Crystal  Symmetry  Theory  Volume of the unit cell [Å³]  Number of formula units Z
Ti2V2C3  C2/m  PET-OMat-S (machine-learned potential)  152.2  2